Ca₃S₂Se (Immm) by r²SCAN-L → conventional cell volume 284.8 Å³, number of atoms in the cell 12, volume per atom 23.74 Å³
B5N3P2 (Imm2) by PET-MAD-S 1.6 (machine-learned potential) → conventional cell volume 160.0 Å³, number of atoms in the cell 20, volume per atom 8.000 Å³